Q: What does r2SCAN and r2SCAN+rVV10 give for orthorhombic Sr2CaP2 (strontium calcium phosphide) (space group Cmc21)?
A: The refractive index for light polarized along the a axis is 2.522, the refractive index for light polarized along the b axis is 2.511 and the n (E ∥ c) is 2.541.

Task: estimate the r2SCAN result for NdOCl (space group P4/nmm).
Answer: square root of the per-axis mean-square displacement (MSD) of Nd at 0 K 0.032 Å, square root of the per-axis mean-square displacement (MSD) of O at 0 K 0.054 Å and square root of the per-axis mean-square displacement (MSD) of Cl at 0 K 0.057 Å